Formula, Symmetry, Method, Remark, Result
Mo3Zr3C4, C2, r2SCAN, -, unit cell volume 267.0 Å³; number of atoms in the cell 20; volume per atom 13.35 Å³
Pd12TiZr3, P-3m1, PBEsol, -, unit cell volume 245.7 Å³; number of formula units Z 1; volume per atom 15.35 Å³
Pt4Pr2P3, I-4m2, r2SCAN, -, cell volume V 333.7 Å³; number of atoms in the cell 18
VAu2, I4/mmm, r2SCAN, not the ground state, unit cell volume 100.3 Å³; number of atoms in the cell 6
Sn2La6Ge, Amm2, r2SCAN, -, volume of the unit cell (18 atoms) 583.4 Å³
macedonite (lead titanate), -, optB88-vdW, -, volume of the unit cell 66.25 Å³; number of atoms in the cell 5
Co2RhLa6, P-31m, PET-OMat-S (machine-learned potential), -, unit cell volume (Z = 1) 288.5 Å³
AuKRbAs, Amm2, r2SCAN, -, unit cell volume 501.2 Å³; number of atoms in the cell 16
HfSiO4, P-421m, PET-MAD-S 1.6 (machine-learned potential), -, unit cell volume 120.4 Å³; number of formula units Z 2; volume per atom 10.03 Å³
AlGa3N2As2, Cm, LDA, -, cell volume V 256.8 Å³; number of formula units Z 2
Fe2Na3O5, P1, r2SCAN+U, -, volume of the unit cell 216.0 Å³; number of atoms in the cell 20
sodium ferrate(V), Pmn21, LDA, -, unit cell volume 189.8 Å³; number of formula units Z 2
Cu2Au3Zr3, P-62m, HSEsol, -, volume of the conventional unit cell 140.4 Å³; number of formula units Z 1; volume per atom 17.55 Å³
CuTlLi2Cl4, Cmcm, r2SCAN, -, volume of the unit cell 685.4 Å³; number of formula units Z 4
HfTaB4, P6/mmm, PET-OMAD-S (machine-learned potential), -, conventional cell volume 55.97 Å³; number of formula units Z 1
Pt2Rh3Ti4, C2/m, r2SCAN, -, unit cell volume 271.3 Å³; number of formula units Z 2; volume per atom 15.07 Å³
Pu2NpRb3S6, C2/m, r2SCAN+rVV10, -, volume of the conventional unit cell (Z = 2) 682.8 Å³; volume per atom 28.45 Å³
BaMgZn2Al, I-4m2, r2SCAN, -, conventional cell volume 238.5 Å³; number of atoms in the cell 10
WMoO6, P4/mmm, PET-OMat-S (machine-learned potential), -, cell volume 113.0 Å³; number of formula units Z 1
zinc cyanamide, I-42d, PET-OMat-S (machine-learned potential), -, unit-cell volume 435.8 Å³; number of formula units Z 8
Zn3Mg2S3Se2, Cm, MACE-MPA-0 (machine-learned potential), -, cell volume V 455.8 Å³; number of atoms in the cell 20
GaBAs2, P-4m2, PBEsol, -, conventional cell volume (Z = 1) 71.33 Å³; volume per atom 17.83 Å³
K4H2ClBr, P2/m, r2SCAN, -, unit cell volume (8 atoms) 227.9 Å³
HfThN2H2, I-42d, r2SCANh, -, unit cell volume (Z = 4) 292.8 Å³
2H-aluminum phosphide, -, PET-OMat-S (machine-learned potential), -, unit cell volume 83.55 Å³; number of atoms in the cell 4
Y2HPO2, Cmcm, r2SCAN+D4, -, volume of the conventional unit cell (24 atoms) 347.3 Å³
W3Mn, Cmmm, SevenNet-l3i5 (machine-learned potential), doubtful: it relaxed to a cell whose proportions differ from the given one's by over 8%, unit cell volume 119.0 Å³; number of formula units Z 2
V3ZrO9, P-1, r2SCAN+U, -, unit-cell volume (Z = 2) 377.3 Å³
TlF, Fm-3m, r2SCAN+rVV10, -, unit cell volume (Z = 4) 167.5 Å³
LiSc2, P21/m, SevenNet-l3i5 (machine-learned potential), -, cell volume (Z = 2) 136.9 Å³
AlMo2, Fmmm, r2SCAN, -, volume of the unit cell 184.4 Å³; number of formula units Z 4
NbBi2Te3, P-3m1, PBEsol, -, volume of the conventional unit cell 169.0 Å³; number of formula units Z 1